First-principles data

| Formula | Space group | Case | Method | Remark | Result | experiment |
|---|---|---|---|---|---|---|
| NbIr | P4/mmm | - | PBEsol | - | E_form -0.5 eV atom⁻¹ | - |
| Ni₂CuAuZn₄ | #166 | - | r2SCAN | - | width of the hyperbolic region 0.00 eV; mean ε2 over 800–2500 nm (interband only, no Drude term) 22 | - |
| 4BS (4BS) | - | Tl(Pb) defect, Wyckoff 4e, fractional coordinates (0.38, 0.06, 0.62), defect formation energy minimized over allowed chemical potentials | r²SCAN with HSE06 band edges | - | formation energy at the VBM for charge state +1 0.15 eV; formation energy at the VBM for charge state 0 0.85 eV; formation energy at the VBM for charge state -1 1.90 eV | - |
| Ba₂MgSnS₅ | #36 | - | r²SCAN+rVV10 | - | mean Bader charge on barium atoms 1.48 e; mean Bader charge on magnesium atoms 1.69 e; mean Bader charge on tin atoms 1.57 e; mean Bader charge on sulfur atoms -1.24 e | - |
| I-42d CuGaSe2(101) on I-42d ZnSnP2(101), fit 2 | - | - | r²SCAN+rVV10 with dielectric-dependent hybrid r²SCAN band edges | this method missed its lab check | E_v(film) - E_v(substrate) -0.18 eV; E_c(film) - E_c(substrate) -0.65 eV | - |
| lecontite (NH₄NaSO₄·2H₂O) | - | - | r²SCAN+rVV10 | - | hull distance 1 meV per atom; cohesive energy 3.83 eV atom⁻¹; ρ_calc 1.83 g cm⁻³ | density = 1.747 g/cm³ (lecontite, from X-ray cell) |
| ordered Mg₁.₅Zn₀.₅Ga | #65 | - | r2SCAN | - | optical reflectivity R at 450 nm 78 %; optical reflectivity R at 550 nm 73 %; optical reflectivity R at 633 nm 66 %; optical reflectivity R at 650 nm 67 % | - |
| CdAuP | #194 | - | HSEsol | - | calculated band gap E_g 0.0 eV | - |
| ScHfRhIr | #216 | - | r2SCAN | - | small-sphere absorption in water over the 400–700 nm range 19 μm²/μm³; small-sphere absorption in water over the 700–1350 nm range 7.0 μm²/μm³ | - |
| Ta2VC3 | C2/m | - | r2SCAN | - | modulus of rigidity (G) 220 GPa; modulus of elasticity in tension 528 GPa | - |
| Sr₂GaNbO₆ | #87 | - | r2SCAN | - | position of the strongest Raman peak 834 cm^-1; percentage share of the strongest Raman line in the spectrum's area 36; Raman efficiency dS/dΩ of the most intense line 120 ×10⁻⁹ per cm per sr; Raman efficiency (total) 330 ×10⁻⁹ per cm per sr; average electronic dielectric constant 4.39 | - |
| Pd₄Cu₃ | #146 | - | r2SCAN | without LO-TO splitting | highest optical phonon frequency at Γ 225 cm^-1 | - |
| Sr₃BiO₆ | #14 | - | r2SCAN | - | 11 component of the elastic stiffness tensor in Voigt notation 152 GPa; 12 component of the elastic stiffness tensor in Voigt notation 72.5 GPa; 13 component of the elastic stiffness tensor in Voigt notation 69.6 GPa; 22 component of the elastic stiffness tensor in Voigt notation 157 GPa; 23 component of the elastic stiffness tensor in Voigt notation 70.1 GPa; 33 component of the elastic stiffness tensor in Voigt notation 117 GPa | - |
| CaCuAu₃ | #107 | - | r2SCAN | - | CIELAB lightness L* 79; a* coordinate in CIELAB color space 4; colour coordinate b* 7; chroma in the CIE L*a*b* colour space 8 | - |
| ZrNiAl | P-62c | - | r2SCAN | - | 11 component of the elastic stiffness tensor in Voigt notation 245 GPa; 12 component of the elastic stiffness tensor in Voigt notation 74.3 GPa; 13 component of the elastic stiffness tensor in Voigt notation 126 GPa; 33 component of the elastic stiffness tensor in Voigt notation 191 GPa; 44 component of the elastic stiffness tensor in Voigt notation 104 GPa | - |
| CaAg₄In₂Ga | #166 | - | r2SCAN | - | small-sphere absorption in water over the 400–700 nm range 13 μm²/μm³; small-sphere absorption in water over the 700–1350 nm range 3.4 μm²/μm³ | - |
| Ca₄Ti₃O₁₀ | #139 | - | MACE-MPA-0 (machine-learned potential) | - | V/N 12 Å³ per atom | - |
| Sr₂GaGeN | #11 | - | r2SCAN | - | band gap pressure coefficient -8.6 meV/GPa; calculated hydrostatic deformation potential of the gap (dE_g/dlnV) 0.45 eV; calculated derivative of the smallest direct gap with respect to ln V 0.45 eV; bulk modulus B 51.7 GPa | - |
| ReBe₂ | #194 | - | r2SCAN | - | interband ε_2 at 0.5 eV 63; interband ε_2 at 0.75 eV 41; interband ε_2 at 1 eV 37; interband ε_2 at 1.25 eV 31; interband ε_2 at 1.5 eV 32; interband ε_2 at 2 eV 25 | - |
| Sc₃RuGaAl₂Ge₂ | #38 | - | PBEsol | - | calculated band gap E_g 0.0 eV | - |
| KBC₉N₃F₅ | #14 | - | r2SCAN | - | 44 component of the elastic stiffness tensor in Voigt notation 3.1 GPa; 55 component of the elastic stiffness tensor in Voigt notation 5.2 GPa; 66 component of the elastic stiffness tensor in Voigt notation 4.1 GPa; 15 component of the elastic stiffness tensor in Voigt notation 3.1 GPa; 25 component of the elastic stiffness tensor in Voigt notation 1.0 GPa; 35 component of the elastic stiffness tensor in Voigt notation 0.5 GPa | - |
| Pcca BiGaO3(010) on P63/mmc K3P(10-10) | - | - | r²SCAN+rVV10 with HSE06 band edges | - | E_v(film) - E_v(substrate) -2.46 eV; E_c(film) - E_c(substrate) -0.39 eV | - |
| Ti₄WAu₃ | #123 | - | r2SCAN | - | Bader volume averaged over Ti sites 10.6 Å^3; Bader volume averaged over W sites 21.4 Å^3; Bader volume averaged over Au sites 23.7 Å^3 | - |
| Li₈Nb₂O₉ | #2 | small electron polaron | r2SCAN | - | stabilisation energy of the self-trapped state 0.41 eV; level depth from the CBM (E_CBM − E) 1.31 eV; lattice deformation energy 0.90 eV | - |
| Ni8Ir | I4/mmm | - | r2SCAN | - | largest atomic magnetic moment 0.90 μ_B; J_s 0.85 T; abs(P(E_F)) 69 %; energy advantage of parallel spin alignment over the best alternative arrangement 80 meV per magnetic atom | - |
| AgSO3F | P21 | electrons | r²SCAN + spin-orbit coupling | - | Seebeck coefficient S at T = 600 K and doping concentration 1e+18 cm⁻³ -503 uV/K; Seebeck coefficient S at T = 600 K and doping concentration 1e+19 cm⁻³ -307 uV/K; Seebeck coefficient S at T = 600 K and doping concentration 1e+20 cm⁻³ -130 uV/K | - |
| TaMnIrAl | F-43m | - | HSE06 | - | calculated band gap E_g 1.0 eV | - |
| C₄H₆CuO₅ | #31 | - | HSE06 | - | largest sphere-integrated Cu moment magnitude 0.77 μ_B | - |
| Pd5Zn6 | Immm | - | r2SCAN | - | density of states at the Fermi level 0.31 per eV per atom | - |
| MoRuIrO6 | P3m1 | +1% biaxial strain in the (0001) plane | LDA | - | density of states within about 0.2 eV of the Fermi energy 0.300 states/eV per atom; spin polarisation in the vicinity of the Fermi level -9.22 %; maximum local spin moment 1.498 μ_B | - |
| Y₂CoNiB₂N₂ | #115 | - | r2SCAN | - | modulus of rigidity (G) 115 GPa; modulus of elasticity in tension 290 GPa; negative ratio of transverse to axial strain 0.26; ρ_calc 6.37 g cm⁻³; bulk modulus B 201 GPa; elastic anisotropy (universal index) 0.27 | - |
| Y₂ThRu₃ | #164 | - | r2SCAN | - | unscreened free-electron (Drude) plasma energy 4.98 eV; smallest eigenvalue of the unscreened plasma frequency tensor 4.65 eV; lowest plasmon excitation energy 11.74 eV; opaque-surface solar absorptance α_sol 44 %; daylight transmittance of a 10 nm film 30 %; width of the hyperbolic region 0.00 eV | - |